Computed values

Formula	Symmetry	Theory	Remark	Result
S1 Te1 W1	P-3m1	r2SCAN+D4	-	cell volume (Z = 2) 130.9 Å³
Br1 F2 K1	P63/mmc	PBEsol	-	cell volume (8 atoms) 190.6 Å³
Zn12Bi intermetallic	I4/mmm	r2SCAN	-	unit cell volume (Z = 2) 411.8 Å³
ZrGaTl2 intermetallic	I4/mmm	PET-OMAD-S (machine-learned potential)	-	unit-cell volume 170.8 Å³; number of atoms in the cell 8; volume per atom 21.35 Å³
Ge1 La1 O6 Sb1	P312	r2SCAN	-	cell volume 119.4 Å³; number of atoms in the cell 9; volume per atom 13.27 Å³
vanadium cobalt germanide (VCoGe)	F-43m	rMS-RPBEl	-	volume of the unit cell 164.0 Å³; number of atoms in the cell 12; volume per atom 13.67 Å³
Ge4S2SeTe	C2/m	PET-OMat-S (machine-learned potential)	-	cell volume V 360.0 Å³; number of atoms in the cell 16; volume per atom 22.50 Å³
Ag3Au5 intermetallic	Amm2	PBEsol	-	cell volume V 269.9 Å³; number of atoms in the cell 16
zirconium manganese boride (ZrMn2B4)	Imm2	MACE-MPA-0 (machine-learned potential)	doubtful: it relaxed to a cell whose proportions differ from the given one's by over 8%	unit cell volume (Z = 2) 128.3 Å³
uranium iron silicide (U4FeSi3)	Cm	r2SCAN	-	volume of the conventional unit cell (Z = 4) 578.6 Å³; volume per atom 18.08 Å³
KZn2BO3Cl2	R32	PBE0	-	unit cell volume (hexagonal axes, 27 atoms) 570.4 Å³
rubidium indium telluride (RbInTe2)	I4/mcm	HSE06	-	unit cell volume (Z = 4) 604.2 Å³
Ac4Ge3	I-43d	r2SCAN	-	unit cell volume 941.4 Å³; number of atoms in the cell 28
inverse Heusler Fe2CoGa	-	revPBE+D3	-	conventional cell volume (16 atoms) 180.6 Å³
zirconium selenide (ZrSe)	P4/nmm	PET-OMAD-S (machine-learned potential)	-	unit cell volume 78.80 Å³; number of formula units Z 2
As1 Ca4 Cl1 Se2	I4/mmm	TPSS	-	unit cell volume 419.6 Å³; number of atoms in the cell 16